Computed values

At the r²SCAN+U level, monoclinic Ba2CuWO6 in C2, No. 5 shows an average Bader charge of Ba of 1.63 e, an average Bader charge of Cu of 1.20 e, an average Bader charge of W of 3.14 e and an average Bader charge of O of -1.27 e.
According to r²SCAN+rVV10, orthorhombic Rb2PdI2Br2 in Pmm2, No. 25 has an average Bader charge of Rb of 0.84 e, an average Bader charge of Pd of 0.30 e, an average Bader charge of I of -0.41 e and an average Bader charge of Br of -0.58 e.
According to DFT (r2SCAN), U4PdGa12 in Im-3m has an average Bader charge of U of 1.26 e, an average Bader charge of Pd of -0.79 e and an average Bader charge of Ga of -0.36 e.
At the DFT (r2SCAN) level, orthorhombic SbO(PO4) in P2_12_12_1, No. 19 shows an average Bader charge of Sb of 3.24 e, an average Bader charge of P of 3.90 e and an average Bader charge of O of -1.43 e.
At the r²SCAN+U level, monoclinic Fe3Al2Si3O12 in Cc, No. 9 shows an average Bader charge of Fe of 1.52 e, an average Bader charge of Al of 2.61 e, an average Bader charge of Si of 3.31 e and an average Bader charge of O of -1.64 e.
At the DFT (r2SCAN) level, double perovskite Sr2InOsO6 shows an average Bader charge of Sr of 1.63 e, an average Bader charge of In of 2.00 e, an average Bader charge of Os of 2.33 e and an average Bader charge of O of -1.26 e.
According to r²SCAN+rVV10, La3PtTe2 in I4/mmm has an average Bader charge of La of 1.55 e, an average Bader charge of Pt of -1.96 e and an average Bader charge of Te of -1.34 e.
According to DFT (r2SCAN), Au6In2Sn in C2/m has an average Bader charge of Au of -0.43 e, an average Bader charge of In of 0.86 e and an average Bader charge of Sn of 0.83 e.
According to DFT (r2SCAN), orthorhombic BaO3 in Aea2, No. 41 has an average Bader charge of Ba of 1.64 e and an average Bader charge of O of -0.55 e.
At the r²SCAN+U+rVV10 level, trigonal Cs3Ag2MnCl8 in P-3m1, No. 164 shows an average Bader charge of Cs of 0.88 e, an average Bader charge of Ag of 0.64 e, an average Bader charge of Mn of 1.53 e and an average Bader charge of Cl of -0.68 e.
According to r²SCAN+rVV10, monoclinic C6H6N2O4S in P2_1, No. 4 has an average Bader charge of C of 0.01 e, an average Bader charge of H of 0.26 e, an average Bader charge of O of -0.94 e, an average Bader charge of N of -0.53 e and an average Bader charge of S of 3.24 e.
According to DFT (r2SCAN), monoclinic Ba8In2Sn in C2/m, No. 12 has an average Bader charge of Ba of 0.89 e, an average Bader charge of In of -2.34 e and an average Bader charge of Sn of -2.42 e.
At the DFT (r2SCAN) level, tetragonal Ce4NpS10 in I4/m, No. 87 shows an average Bader charge of Ce of 1.99 e, an average Bader charge of Np of 2.08 e and an average Bader charge of S of -1.00 e.
At the DFT (r2SCAN) level, triclinic CrNb3Se6 in P1, No. 1 shows an average Bader charge of Cr of 1.20 e, an average Bader charge of Nb of 1.40 e and an average Bader charge of Se of -0.90 e.
At the DFT (r2SCAN) level, tetragonal Y2RuSi2 in P4/mbm, No. 127 shows an average Bader charge of Y of 1.58 e, an average Bader charge of Ru of -1.01 e and an average Bader charge of Si of -1.08 e.
At the DFT (r2SCAN) level, orthorhombic KGdF4 shows an average Bader charge of K of 0.89 e, an average Bader charge of Gd of 2.35 e and an average Bader charge of F of -0.81 e.